Computed values

DFT (r2SCAN) predicts that GaNi$_{6}$La$_{2}$Si (space group #12) has a Ga quadrupolar coupling constant C$_{Q}$ (absolute value) of 37.3 MHz, a highest NQR transition frequency for Ga of 19.1 MHz, an electric field gradient (EFG) V$_{zz}$ at silicon nuclei of -2.97 ×10²¹ V/m² and a quadrupole asymmetry parameter for silicon of 0.81.

PET-OMat-S (machine-learned potential) gives Al$_{2}$Pt$_{2}$Co (space group #44) (remark: without LO-TO splitting) a highest Γ-point phonon frequency of 373 cm⁻¹.

r2SCAN+rVV10 gives DyTlP$_{2}$Se$_{6}$ (space group #4) an average volume per atom of 26 Å³ per atom.

DFT (r2SCAN) predicts that the (001) face of Rh$_{2}$NiLa$_{2}$ (space group #64) (outermost layer Ni, subsurface La) has a workfunction of 2.9 eV.

DFT (r2SCAN) gives CoS$_{2}$ (space group #62) a b-axis hole mass m$_{h}$,b of 2.5 m₀, an effective hole mass along the crystallographic c axis of 3.0 m₀ and an a-axis hole mass m$_{h}$,a of 3.7 m₀.

DFT (r2SCAN) gives AlHfNi$_{2}$ (space group #194) an imaginary part of the interband dielectric function at 3 eV of 17 and an imaginary part of the interband dielectric function at 5 eV of 8.5.

HSE06@PBE predicts that Li$_{2}$CN$_{2}$ (space group #139) (+1% biaxial strain in the (001) plane, other dimensions held) has a calculated minimum direct energy gap of 4.804 eV.

r2SCAN+rVV10 predicts that Cu$_{3}$LaTe$_{3}$ (space group #148) has a Cu quadrupolar coupling constant C$_{Q}$ (absolute value) of 4.53 MHz, a highest NQR transition frequency for Cu of 2.29 MHz, an electric field gradient (EFG) V$_{zz}$ at tellurium nuclei of 4.44 ×10²¹ V/m² and a quadrupole asymmetry parameter for tellurium of 0.90.